{"formula": "LaAu7Ga5", "sg": "Imm2, No. 44", "xc": "r2SCAN", "plasma energy ħω_p [eV]": 3.91, "v_F,rms [×10⁵ m/s]": 6.68, "bulk resistivity × electron mean free path [×10⁻¹⁶ Ω m²]": 22.9, "lowest plasma frequency ω_p [eV]": 3.17, "Drude plasma energy (maximum over directions) [eV]": 5.02, "ρλ along the most favorable axis [×10⁻¹⁶ Ω m²]": 15.0}
{"formula": "Ba2PdAuP2", "sg": "P-6m2, No. 187", "xc": "r2SCAN+rVV10", "plasma energy ħω_p [eV]": 3.45, "v_F,rms [×10⁵ m/s]": 7.45, "bulk resistivity × electron mean free path [×10⁻¹⁶ Ω m²]": 31.3, "lowest plasma frequency ω_p [eV]": 0.25, "Drude plasma energy (maximum over directions) [eV]": 4.22, "ρλ along the most favorable axis [×10⁻¹⁶ Ω m²]": 20.9}
{"formula": "Hg3NbF6", "sg": "P-31m, No. 162", "xc": "r2SCAN+rVV10", "plasma energy ħω_p [eV]": 5.82, "v_F,rms [×10⁵ m/s]": 16.6, "bulk resistivity × electron mean free path [×10⁻¹⁶ Ω m²]": 24.0, "lowest plasma frequency ω_p [eV]": 0.12, "Drude plasma energy (maximum over directions) [eV]": 7.13, "ρλ along the most favorable axis [×10⁻¹⁶ Ω m²]": 16.0}
{"formula": "BaAuZn", "sg": "Immm, No. 71", "xc": "r2SCAN", "plasma energy ħω_p [eV]": 4.19, "v_F,rms [×10⁵ m/s]": 5.58, "bulk resistivity × electron mean free path [×10⁻¹⁶ Ω m²]": 17.6, "lowest plasma frequency ω_p [eV]": 3.41, "Drude plasma energy (maximum over directions) [eV]": 4.73, "ρλ along the most favorable axis [×10⁻¹⁶ Ω m²]": 15.7}
{"formula": "Y3Pd5", "sg": "P-62m, No. 189", "xc": "r2SCAN", "plasma energy ħω_p [eV]": 3.11, "v_F,rms [×10⁵ m/s]": 3.92, "bulk resistivity × electron mean free path [×10⁻¹⁶ Ω m²]": 22.4, "lowest plasma frequency ω_p [eV]": 2.89, "Drude plasma energy (maximum over directions) [eV]": 3.53, "ρλ along the most favorable axis [×10⁻¹⁶ Ω m²]": 18.6}
{"formula": "PuTc2Ge2C", "sg": "P4/mmm, No. 123", "xc": "r2SCAN", "plasma energy ħω_p [eV]": 2.73, "v_F,rms [×10⁵ m/s]": 2.00, "bulk resistivity × electron mean free path [×10⁻¹⁶ Ω m²]": 19.4, "lowest plasma frequency ω_p [eV]": 2.36, "Drude plasma energy (maximum over directions) [eV]": 3.35, "ρλ along the most favorable axis [×10⁻¹⁶ Ω m²]": 13.2}
{"formula": "BaAu3Al2", "sg": "Cmcm", "xc": "r2SCAN", "plasma energy ħω_p [eV]": 3.48, "v_F,rms [×10⁵ m/s]": 4.77, "bulk resistivity × electron mean free path [×10⁻¹⁶ Ω m²]": 21.3, "lowest plasma frequency ω_p [eV]": 2.86, "Drude plasma energy (maximum over directions) [eV]": 3.76, "ρλ along the most favorable axis [×10⁻¹⁶ Ω m²]": 17.4}
{"formula": "Cr2PdC", "sg": "R3m, No. 160", "xc": "r2SCAN", "plasma energy ħω_p [eV]": 3.59, "v_F,rms [×10⁵ m/s]": 3.20, "bulk resistivity × electron mean free path [×10⁻¹⁶ Ω m²]": 12.9, "lowest plasma frequency ω_p [eV]": 3.08, "Drude plasma energy (maximum over directions) [eV]": 3.82, "ρλ along the most favorable axis [×10⁻¹⁶ Ω m²]": 11.4}
{"formula": "Sr2Ir2In", "sg": "Immm, No. 71", "xc": "r2SCAN", "plasma energy ħω_p [eV]": 3.58, "v_F,rms [×10⁵ m/s]": 5.83, "bulk resistivity × electron mean free path [×10⁻¹⁶ Ω m²]": 24.0, "lowest plasma frequency ω_p [eV]": 2.40, "Drude plasma energy (maximum over directions) [eV]": 4.08, "ρλ along the most favorable axis [×10⁻¹⁶ Ω m²]": 19.2}
{"formula": "Y2Hf4Al3C3", "sg": "C2/c, No. 15", "xc": "r2SCAN", "plasma energy ħω_p [eV]": 2.77, "v_F,rms [×10⁵ m/s]": 4.04, "bulk resistivity × electron mean free path [×10⁻¹⁶ Ω m²]": 26.6, "lowest plasma frequency ω_p [eV]": 1.66, "Drude plasma energy (maximum over directions) [eV]": 3.24, "ρλ along the most favorable axis [×10⁻¹⁶ Ω m²]": 19.7}
{"formula": "Pd12InSn3", "sg": "P4/mmm", "xc": "r2SCAN", "plasma energy ħω_p [eV]": 3.18, "v_F,rms [×10⁵ m/s]": 3.44, "bulk resistivity × electron mean free path [×10⁻¹⁶ Ω m²]": 19.6, "lowest plasma frequency ω_p [eV]": 2.74, "Drude plasma energy (maximum over directions) [eV]": 3.38, "ρλ along the most favorable axis [×10⁻¹⁶ Ω m²]": 18.1}
{"formula": "LaCuSi", "sg": "P-6m2, No. 187", "xc": "r2SCAN", "plasma energy ħω_p [eV]": 2.63, "v_F,rms [×10⁵ m/s]": 3.31, "bulk resistivity × electron mean free path [×10⁻¹⁶ Ω m²]": 28.4, "lowest plasma frequency ω_p [eV]": 1.75, "Drude plasma energy (maximum over directions) [eV]": 2.97, "ρλ along the most favorable axis [×10⁻¹⁶ Ω m²]": 24.7}
{"formula": "Ce2Ni3ZnSi4", "sg": "P-4m2", "xc": "r2SCAN", "plasma energy ħω_p [eV]": 2.45, "v_F,rms [×10⁵ m/s]": 2.30, "bulk resistivity × electron mean free path [×10⁻¹⁶ Ω m²]": 22.4, "lowest plasma frequency ω_p [eV]": 1.77, "Drude plasma energy (maximum over directions) [eV]": 2.72, "ρλ along the most favorable axis [×10⁻¹⁶ Ω m²]": 19.1}
{"formula": "Ba2Cu3AgSb4", "sg": "P-4m2, No. 115", "xc": "r2SCAN+rVV10", "plasma energy ħω_p [eV]": 4.37, "v_F,rms [×10⁵ m/s]": 7.40, "bulk resistivity × electron mean free path [×10⁻¹⁶ Ω m²]": 20.4, "lowest plasma frequency ω_p [eV]": 2.37, "Drude plasma energy (maximum over directions) [eV]": 5.09, "ρλ along the most favorable axis [×10⁻¹⁶ Ω m²]": 15.4}
{"formula": "Zr2CuAl2", "sg": "C2/m, No. 12", "xc": "r2SCAN", "plasma energy ħω_p [eV]": 3.04, "v_F,rms [×10⁵ m/s]": 3.78, "bulk resistivity × electron mean free path [×10⁻¹⁶ Ω m²]": 20.7, "lowest plasma frequency ω_p [eV]": 2.83, "Drude plasma energy (maximum over directions) [eV]": 3.43, "ρλ along the most favorable axis [×10⁻¹⁶ Ω m²]": 16.1}
{"formula": "SrRh6GeAs3", "sg": "P-6m2", "xc": "r2SCAN", "plasma energy ħω_p [eV]": 3.05, "v_F,rms [×10⁵ m/s]": 3.52, "bulk resistivity × electron mean free path [×10⁻¹⁶ Ω m²]": 20.0, "lowest plasma frequency ω_p [eV]": 2.95, "Drude plasma energy (maximum over directions) [eV]": 3.11, "ρλ along the most favorable axis [×10⁻¹⁶ Ω m²]": 19.4}
{"formula": "FeRuRh6", "sg": "P4/mmm", "xc": "r2SCAN", "plasma energy ħω_p [eV]": 4.64, "v_F,rms [×10⁵ m/s]": 3.26, "bulk resistivity × electron mean free path [×10⁻¹⁶ Ω m²]": 8.59, "lowest plasma frequency ω_p [eV]": 4.58, "Drude plasma energy (maximum over directions) [eV]": 4.67, "ρλ along the most favorable axis [×10⁻¹⁶ Ω m²]": 8.18}
{"formula": "Sc4Pt5Zn", "sg": "P4/mmm, No. 123", "xc": "r2SCAN", "plasma energy ħω_p [eV]": 5.99, "v_F,rms [×10⁵ m/s]": 7.00, "bulk resistivity × electron mean free path [×10⁻¹⁶ Ω m²]": 10.0, "lowest plasma frequency ω_p [eV]": 5.02, "Drude plasma energy (maximum over directions) [eV]": 6.42, "ρλ along the most favorable axis [×10⁻¹⁶ Ω m²]": 9.20}
{"formula": "Ti5Si", "sg": "P-62m", "xc": "r2SCAN", "plasma energy ħω_p [eV]": 2.69, "v_F,rms [×10⁵ m/s]": 2.10, "bulk resistivity × electron mean free path [×10⁻¹⁶ Ω m²]": 15.5, "lowest plasma frequency ω_p [eV]": 2.40, "Drude plasma energy (maximum over directions) [eV]": 3.19, "ρλ along the most favorable axis [×10⁻¹⁶ Ω m²]": 10.9}
{"formula": "Ba2RuIrGa6", "sg": "Fm-3m, No. 225", "xc": "r2SCAN", "plasma energy ħω_p [eV]": 2.39, "v_F,rms [×10⁵ m/s]": 3.85, "bulk resistivity × electron mean free path [×10⁻¹⁶ Ω m²]": 34.0}
{"formula": "Ba6BiI5", "sg": "C2/m, No. 12", "xc": "r2SCAN+rVV10", "plasma energy ħω_p [eV]": 3.48, "v_F,rms [×10⁵ m/s]": 6.02, "bulk resistivity × electron mean free path [×10⁻¹⁶ Ω m²]": 25.7, "lowest plasma frequency ω_p [eV]": 3.39, "Drude plasma energy (maximum over directions) [eV]": 3.63, "ρλ along the most favorable axis [×10⁻¹⁶ Ω m²]": 24.1}
{"formula": "Ir2CoSi", "sg": "Cmcm, No. 63", "xc": "r2SCAN", "plasma energy ħω_p [eV]": 4.71, "v_F,rms [×10⁵ m/s]": 4.61, "bulk resistivity × electron mean free path [×10⁻¹⁶ Ω m²]": 11.4, "lowest plasma frequency ω_p [eV]": 3.13, "Drude plasma energy (maximum over directions) [eV]": 6.03, "ρλ along the most favorable axis [×10⁻¹⁶ Ω m²]": 6.59}
{"formula": "Ta4Nb4Rh", "sg": "I4/mmm", "xc": "r2SCAN", "plasma energy ħω_p [eV]": 5.22, "v_F,rms [×10⁵ m/s]": 4.56, "bulk resistivity × electron mean free path [×10⁻¹⁶ Ω m²]": 9.48, "lowest plasma frequency ω_p [eV]": 4.41, "Drude plasma energy (maximum over directions) [eV]": 6.56, "ρλ along the most favorable axis [×10⁻¹⁶ Ω m²]": 6.08}
{"formula": "Ti3Ta2C4", "sg": "C2/m, No. 12", "xc": "r2SCAN", "plasma energy ħω_p [eV]": 3.19, "v_F,rms [×10⁵ m/s]": 4.04, "bulk resistivity × electron mean free path [×10⁻¹⁶ Ω m²]": 20.5, "lowest plasma frequency ω_p [eV]": 2.64, "Drude plasma energy (maximum over directions) [eV]": 3.62, "ρλ along the most favorable axis [×10⁻¹⁶ Ω m²]": 16.1}